crystal, symmetry, method, result
Mg3SnSe4, I-42m, HSE06, unit cell volume (16 atoms) 463.7 Å³; volume per atom 28.98 Å³
Re3Fe3Ga2, Pmmm, PET-OMat-S (machine-learned potential), unit cell volume (8 atoms) 108.8 Å³